Calculated properties

[PBEsol with the coupling to phonons, with spin-orbit coupling] tetragonal Nb2Te (space group P4/nmm): electronic specific heat coefficient γ including spin-orbit coupling = 15.98 mJ/(mol K²)